{"compound": "orthorhombic SrNbO3", "method": "r²SCAN, with independent particles", "imaginary refractive index k of the film at 248 nm": 0.33, "optical constant n of the film at a wavelength of 248 nm": 2.62}
{"compound": "Li2MgGeTe4", "space_group": "I-4", "method": "r²SCAN with the gap of HSE06, with independent particles", "imaginary refractive index k of the film at 248 nm": 1.61, "optical constant n of the film at a wavelength of 248 nm": 3.07}